{"formula": "Ca₂GeS₄", "sg": "Pnma, #62", "xc": "r2SCAN+rVV10", "vibrational Helmholtz energy A_vib at 50 K [meV/atom]": 40, "vibrational Helmholtz energy A_vib at 100 K [meV/atom]": 37, "vibrational Helmholtz energy A_vib at 200 K [meV/atom]": 21, "vibrational Helmholtz energy A_vib at 298 K [meV/atom]": -4, "vibrational Helmholtz energy A_vib at 600 K [meV/atom]": -123, "vibrational Helmholtz energy A_vib at 1000 K [meV/atom]": -339}
{"formula": "Ti₂MnAl₃", "sg": "P6₃/mmc, #194", "xc": "DFT-r2SCAN", "bulk modulus B0 [GPa]": 114}
{"formula": "SrCdGa₄O₈", "sg": "Imm2, #44", "xc": "r2SCAN shifted to the HSE06 gap", "refractive index along the a axis at 589 nm": 1.84, "index of refraction along b at a wavelength of 589 nm": 1.87, "refractive index along the c axis at 589 nm": 1.86}
{"formula": "Ba₂CaMgZn₂Se₆", "sg": "C2/m, #12", "xc": "DFT-PBEsol", "lowest q = 0 optical phonon frequency ν_opt (minus sign if imaginary) [cm^-1]": 44.50, "average high-frequency dielectric constant": 6.458, "isotropically averaged refractive index n(λ → ∞)": 2.541}
{"formula": "V₇Ru₅", "sg": "Cmmm, #65", "xc": "DFT-r2SCAN", "per-atom electron population of the occupied V(3d) states": 3.8, "occupied V 3d band centre relative to EF [eV]": -2.49, "per-atom electron population of the occupied Ru(4d) states": 7.3, "occupied Ru 4d band centre relative to EF [eV]": -3.59}
{"formula": "In₃GaP₂Sb₂", "sg": "R3m, #160", "case": "neutral Ga on the In site (GaIn) (next to 4 P), supercell size: 32 atoms", "xc": "HSEsol", "mean density of states in a window of roughly ±0.4 eV centred on EF [states/eV per atom]": 0.029}
{"formula": "a-O-Zr-Si (16.7 at.% Zr and 16.7 at.% Si, balance O)", "case": "holes trapped by the film itself", "xc": "DFT-HSE06", "remark": "this method failed its lab check; a learned potential made the glass", "σ[ε(+2/+1)] over sites, level referenced to the VBM [eV]": 0.33, "σ[ε(+1/0)] over sites, level referenced to the VBM [eV]": 0.10, "σ[ε(+2/0)] over sites, level referenced to the VBM [eV]": 0.19}
{"formula": "C₆H₁₆N₂O₆", "sg": "P2₁, #4", "xc": "r2SCAN+rVV10 shifted to the HSE06 gap", "refractive index along the a axis at 589 nm": 1.53, "index of refraction along b at a wavelength of 589 nm": 1.55, "index of refraction at 589 nm for light polarized perpendicular to the ab-plane": 1.60}